Simulation summary

ordered MgTe0.25S0.75 (R3m) by Boltzmann equation in r²SCAN+rVV10 → share of the lattice thermal conductivity that is tunnelling between modes at 300 K by the Boltzmann equation in r2SCAN 1.45 %, ratio of the best direction's lattice thermal conductivity to the worst's at 300 K by the Boltzmann equation in r2SCAN 2.86, lattice thermal conductivity in its worst direction at 300 K by the Boltzmann equation in r2SCAN 5.23 W/(m K), mean width of the phonons, as a share of their frequency, at 300 K by the Boltzmann equation in r2SCAN 0.78 %, mean lattice thermal conductivity in r2SCAN with dispersion forces at 300 K 11.7 W/(m K)
sodalite-type Ca4Al6O12Te by Boltzmann equation in r²SCAN → share of the lattice thermal conductivity that is tunnelling between modes at 300 K by the Boltzmann equation in r2SCAN 22.00 %, mean width of the phonons, as a share of their frequency, at 300 K by the Boltzmann equation in r2SCAN 3.10 %
strontium iridium phosphide SrIr2P2 (P3221) by Boltzmann equation in r²SCAN → share of the lattice thermal conductivity that is tunnelling between modes at 300 K by the Boltzmann equation in r2SCAN 2.00 %, ratio of the best direction's lattice thermal conductivity to the worst's at 300 K by the Boltzmann equation in r2SCAN 1.74, lattice thermal conductivity in its worst direction at 300 K by the Boltzmann equation in r2SCAN 5.40 W/(m K), mean width of the phonons, as a share of their frequency, at 300 K by the Boltzmann equation in r2SCAN 0.80 %, mean lattice thermal conductivity in r2SCAN at 300 K 6.7 W/(m K)
magnesium tin nitride (MgSnN2) (R-3m) by Boltzmann equation in r²SCAN+rVV10 → share of the lattice thermal conductivity that is tunnelling between modes at 300 K by the Boltzmann equation in r2SCAN 1.31 %, ratio of the best direction's lattice thermal conductivity to the worst's at 300 K by the Boltzmann equation in r2SCAN 1.30, lattice thermal conductivity in its worst direction at 300 K by the Boltzmann equation in r2SCAN 16.05 W/(m K), mean width of the phonons, as a share of their frequency, at 300 K by the Boltzmann equation in r2SCAN 1.87 %, mean lattice thermal conductivity in r2SCAN with dispersion forces at 300 K 19.2 W/(m K)
MgCdZn2Te4 (I-42m) by Boltzmann equation in r²SCAN → share of the lattice thermal conductivity that is tunnelling between modes at 300 K by the Boltzmann equation in r2SCAN 1.06 %, ratio of the best direction's lattice thermal conductivity to the worst's at 300 K by the Boltzmann equation in r2SCAN 1.07, lattice thermal conductivity in its worst direction at 300 K by the Boltzmann equation in r2SCAN 6.18 W/(m K), mean width of the phonons, as a share of their frequency, at 300 K by the Boltzmann equation in r2SCAN 1.09 %, mean lattice thermal conductivity in r2SCAN at 300 K 6.5 W/(m K)
chalcopyrite ZnSiP2 (I-42d) by Boltzmann equation in r²SCAN → share of the lattice thermal conductivity that is tunnelling between modes at 300 K by the Boltzmann equation in r2SCAN 0.58 %, ratio of the best direction's lattice thermal conductivity to the worst's at 300 K by the Boltzmann equation in r2SCAN 1.01, lattice thermal conductivity in r2SCAN at 300 K in the worst direction 27.7 W/(m K), mean width of the phonons, as a share of their frequency, at 300 K by the Boltzmann equation in r2SCAN 0.62 %, mean lattice thermal conductivity at 300 K by the Boltzmann equation in r2SCAN 27.73 W/(m K)
silver zinc gallium selenide AgZn2GaSe4 (I-42m) by Boltzmann equation in r²SCAN → share of the lattice thermal conductivity that is tunnelling between modes at 300 K by the Boltzmann equation in r2SCAN 3.89 %, ratio of the best direction's lattice thermal conductivity to the worst's at 300 K by the Boltzmann equation in r2SCAN 1.03, lattice thermal conductivity in its worst direction at 300 K by the Boltzmann equation in r2SCAN 3.05 W/(m K), mean width of the phonons, as a share of their frequency, at 300 K by the Boltzmann equation in r2SCAN 2.13 %, mean lattice thermal conductivity in r2SCAN at 300 K 3.1 W/(m K)
rock-salt barium polonide by Boltzmann equation in r²SCAN+rVV10 → share of the lattice thermal conductivity that is tunnelling between modes at 300 K by the Boltzmann equation in r2SCAN 0.75 %, ratio of the best direction's lattice thermal conductivity to the worst's at 300 K by the Boltzmann equation in r2SCAN 1.00, lattice thermal conductivity in its worst direction at 300 K by the Boltzmann equation in r2SCAN 6.48 W/(m K), mean width of the phonons, as a share of their frequency, at 300 K by the Boltzmann equation in r2SCAN 1.01 %, mean lattice thermal conductivity at 300 K by the Boltzmann equation in r2SCAN 6.48 W/(m K)
lithium tantalum oxide Li7TaO6 (R3) by Boltzmann equation in r²SCAN → share of the lattice thermal conductivity that is tunnelling between modes at 300 K by the Boltzmann equation in r2SCAN 19.30 %, ratio of the best direction's lattice thermal conductivity to the worst's at 300 K by the Boltzmann equation in r2SCAN 1.38, lattice thermal conductivity in its worst direction at 300 K by the Boltzmann equation in r2SCAN 3.40 W/(m K), mean width of the phonons, as a share of their frequency, at 300 K by the Boltzmann equation in r2SCAN 4.42 %, mean lattice thermal conductivity in r2SCAN at 300 K 3.83 W/(m K)
cadmium silicon phosphide (CdSiP2) (I-42d) by Boltzmann equation in r²SCAN+rVV10 → share of the lattice thermal conductivity that is tunnelling between modes at 300 K by the Boltzmann equation in r2SCAN 0.73 %, ratio of the best direction's lattice thermal conductivity to the worst's at 300 K by the Boltzmann equation in r2SCAN 1.10, lattice thermal conductivity in its worst direction at 300 K by the Boltzmann equation in r2SCAN 12.07 W/(m K), mean width of the phonons, as a share of their frequency, at 300 K by the Boltzmann equation in r2SCAN 0.82 %, mean lattice thermal conductivity in r2SCAN with dispersion forces at 300 K 12.8 W/(m K); vs measured: thermal conductivity = 13.6 W/(m K) (chalcopyrite, single crystal)
BiCuO2 (P21/m) by Boltzmann equation in r²SCAN+rVV10 → share of the lattice thermal conductivity that is tunnelling between modes at 300 K by the Boltzmann equation in r2SCAN 3.73 %, ratio of the lattice thermal conductivity in r2SCAN with dispersion forces at 300 K in the best direction to that in the worst 2.03, lattice thermal conductivity in its worst direction at 300 K by the Boltzmann equation in r2SCAN 3.33 W/(m K), mean width of the phonons, as a share of their frequency, in r2SCAN with dispersion forces at 300 K 3.2 %, mean lattice thermal conductivity at 300 K by the Boltzmann equation in r2SCAN 5.31 W/(m K)
ordered W0.75Mo0.25S2 (P-6m2) by Boltzmann equation in r²SCAN+rVV10 → share of the lattice thermal conductivity that is tunnelling between modes at 300 K by the Boltzmann equation in r2SCAN 0.00 %, ratio of the best direction's lattice thermal conductivity to the worst's at 300 K by the Boltzmann equation in r2SCAN 104.97, lattice thermal conductivity in its worst direction at 300 K by the Boltzmann equation in r2SCAN 1.75 W/(m K), mean width of the phonons, as a share of their frequency, at 300 K by the Boltzmann equation in r2SCAN 0.10 %, mean lattice thermal conductivity in r2SCAN with dispersion forces at 300 K 123.4 W/(m K)
ilmenite-type magnesium metastannate by Boltzmann equation in r²SCAN → share of the lattice thermal conductivity that is tunnelling between modes at 300 K by the Boltzmann equation in r2SCAN 2.06 %, ratio of the best direction's lattice thermal conductivity to the worst's at 300 K by the Boltzmann equation in r2SCAN 1.07, lattice thermal conductivity in its worst direction at 300 K by the Boltzmann equation in r2SCAN 13.07 W/(m K), mean width of the phonons, as a share of their frequency, at 300 K by the Boltzmann equation in r2SCAN 1.25 %, mean lattice thermal conductivity in r2SCAN at 300 K 13.7 W/(m K); vs measured: MgSnO3 (phase not stated): thermal conductivity = 0.0761 W/(cm K), or 7.61 W/(m K) (317.3 K, bulk density 5.18 g/cm3, water absorption 0.26%)
antiperovskite Ca3SbN by Boltzmann equation in r²SCAN+rVV10 → share of the lattice thermal conductivity that is tunnelling between modes at 300 K by the Boltzmann equation in r2SCAN 4.43 %, ratio of the best direction's lattice thermal conductivity to the worst's at 300 K by the Boltzmann equation in r2SCAN 1.00, lattice thermal conductivity in its worst direction at 300 K by the Boltzmann equation in r2SCAN 7.04 W/(m K), mean width of the phonons, as a share of their frequency, at 300 K by the Boltzmann equation in r2SCAN 1.49 %, mean lattice thermal conductivity at 300 K by the Boltzmann equation in r2SCAN 7.04 W/(m K)
cesium lead germanide Cs2PbGe (R3) by Boltzmann equation in r²SCAN → share of the lattice thermal conductivity that is tunnelling between modes at 300 K by the Boltzmann equation in r2SCAN 56.00 %, ratio of the best direction's lattice thermal conductivity to the worst's at 300 K by the Boltzmann equation in r2SCAN 1.00, lattice thermal conductivity in its worst direction at 300 K by the Boltzmann equation in r2SCAN 0.17 W/(m K), mean width of the phonons, as a share of their frequency, at 300 K by the Boltzmann equation in r2SCAN 6.70 %, mean lattice thermal conductivity in r2SCAN at 300 K 0.17 W/(m K)